DFT results

[r2SCAN+rVV10] AgIn2AsSe2 [R3m]: net magnetic moment μ = 0.00 μB per atom
[WC] TaNb2 [Fd-3m] (remark: without LO-TO splitting): highest phonon wavenumber at q = 0 (without LO–TO splitting) = 363 cm-1